Computed values

We ran r²SCAN on Lu₃Ga₅O₁₂ garnet and found that its cell volume V (160 atoms) is 1803 Å³ and its volume per atom is 11.27 Å³.